Computed values

crystal  symmetry  theory  result
SnGe2O6  P-31m  WC  unit cell volume 92.35 Å³; number of atoms in the cell 9
LaRuGe3  I4mm  DFT (r2SCAN)  unit cell volume (10 atoms) 199.4 Å³
SiO2  P1  non-SCC DFTB (tight binding)  unit cell volume 194.5 Å³; number of atoms in the cell 12
HfZrTa2Si2  Fmm2  PET-MAD-S 1.6 (machine-learned potential)  unit cell volume 415.4 Å³; number of atoms in the cell 24
cubic perovskite CaNbO3  -  hybrid DFT (HSE06)  unit cell volume 63.21 Å³; number of atoms in the cell 5
BaAuSi3  I4mm  hybrid DFT (HSE06)  unit cell volume (10 atoms) 204.2 Å³
C49 hafnium digermanide  -  vdW-DF3-opt1  unit cell volume (Z = 4) 209.8 Å³
MgHg3STe3  Amm2  optPBE-vdW  unit cell volume 545.2 Å³; number of formula units Z 2
InGa2AlSb4  I-4  MS-B86bl  unit cell volume 494.0 Å³; number of atoms in the cell 16
HoCoGe2  Cmcm  DFT (r2SCAN)  unit cell volume 276.0 Å³; number of atoms in the cell 16
CaTiO3  Amm2  DFT (PBE)  unit cell volume (Z = 2) 119.8 Å³
Cu8Ge2Si  Immm  DFT (r2SCAN)  unit cell volume (Z = 2) 278.7 Å³